DFT results

intermetallic CaNb$_{2}$IrPt (Fmm2) by DFT (PBEsol) => unit cell volume (Z = 4) 411.0 Å³
PdNiSi2 (Pmc21) by MACE-MPA-0 (machine-learned potential) => unit cell volume 107.1 Å³, number of formula units Z 2